DFT results

YScAl4 in F-43m, no. 216 by r2SCAN+D3(BJ) → volume of the conventional unit cell 451.1 Å³, number of formula units Z 4
Sc2GeTe in R-3m by DFT (r2SCAN) → unit-cell volume (hexagonal axes) 280.8 Å³, number of atoms in the cell 12
SrTaH7 in P21/m, no. 11 by hybrid DFT (HSE06) → volume of the conventional unit cell (Z = 2) 178.3 Å³, volume per atom 9.906 Å³
niobium(IV) selenide in P63mc, no. 186 by rev-vdW-DF2 → cell volume (Z = 4) 259.2 Å³
PbSrSn2Se6 in Imm2, no. 44 by DFT (PBEsol) → unit cell volume (Z = 2) 557.7 Å³, volume per atom 27.88 Å³
Ba2ZnSbS5 in Cmc21, no. 36 by r2SCAN+rVV10 → unit-cell volume (36 atoms) 911.5 Å³
ScLuO3 in R3c, no. 161 by DFT (r2SCAN) → conventional cell volume (hexagonal axes, 30 atoms) 379.2 Å³
cuprous sulfide in C2/m, no. 12 by HSE06+D3(BJ) → cell volume (12 atoms) 166.6 Å³, volume per atom 13.89 Å³
bismuth orthoniobate in Pnna, no. 52 by DFT (r2SCAN) → conventional cell volume (Z = 4) 335.8 Å³
CaPdZn in Pnma, no. 62 by DFT (r2SCAN) → unit cell volume (12 atoms) 239.0 Å³
Cs6AgAuO2 in P-6m2, no. 187 by DFT (r2SCAN) → unit cell volume (Z = 1) 390.7 Å³, volume per atom 39.07 Å³
B2 rubidium bromide by DFT (PBE) → volume of the unit cell (Z = 1) 73.98 Å³
SnSiO4 in P21/c by PET-MAD-S 1.6 (machine-learned potential) → volume of the conventional unit cell 117.2 Å³, number of atoms in the cell 12
YAl2GaN4 in I4/mmm, no. 139 by DFT (r2SCAN) → volume of the unit cell 169.0 Å³, number of atoms in the cell 16
SnCd2Te3 in Ama2 by PET-OMat-S (machine-learned potential) → unit cell volume 721.7 Å³, number of formula units Z 4
TiAu2Cu in P4/mmm, no. 123 by DFT (r2SCAN) → unit cell volume (Z = 1) 62.80 Å³
SrPt2GeAl in I-4m2 by hybrid DFT (HSE06) → unit cell volume 199.9 Å³, number of atoms in the cell 10, volume per atom 19.99 Å³
NaBiZr2O6 in P4/mmm, no. 123 by DFT (PBE) → volume of the conventional unit cell (Z = 1) 141.6 Å³
thallium gallium ditelluride in I4/mcm, no. 140 by optB88-vdW → cell volume 507.0 Å³, number of atoms in the cell 16
TaNbN2 in P-6m2, no. 187 by PET-MAD-S 1.6 (machine-learned potential) → cell volume V 43.28 Å³, number of formula units Z 1
Cs2KInSb2 in Ibam, no. 72 by r2SCAN+rVV10 → unit cell volume 1008 Å³, number of atoms in the cell 24
NaOsF6 in R-3m, no. 166 by DFT-LDA → unit-cell volume (hexagonal axes) 293.3 Å³, number of formula units Z 3, volume per atom 12.22 Å³
LaAu2Cu2 in I4/mmm, no. 139 by AM05 → unit-cell volume (Z = 2) 190.2 Å³
TiCo3B2 in P6/mmm, no. 191 by DFT (r2SCAN) → cell volume (Z = 1) 57.60 Å³
titanium monoaluminide in Fd-3m, no. 227 by DFT (PBEsol) → unit cell volume (16 atoms) 256.0 Å³
Mg5CdS6 in P31m by r2SCANh → volume of the unit cell (12 atoms) 276.5 Å³, volume per atom 23.04 Å³
FePt3Sb8 in P2/m, no. 10 by DFT (r2SCAN) → volume of the unit cell (Z = 1) 278.0 Å³, volume per atom 23.17 Å³
InB3As4 in Cm, no. 8 by DFT (r2SCAN) → cell volume (Z = 2) 270.8 Å³
bcc potassium metal by PBE+D4 → unit-cell volume 141.3 Å³, number of atoms in the cell 2
LiMgIrSn in F-43m, no. 216 by r2SCAN+rVV10 → cell volume V (16 atoms) 256.5 Å³, volume per atom 16.03 Å³
Al2PAs in Cm by PET-OMat-S (machine-learned potential) → cell volume V 531.9 Å³, number of formula units Z 6
Ac3GeSe2 in Immm, no. 71 by r2SCAN+rVV10 → unit cell volume 391.1 Å³, number of formula units Z 2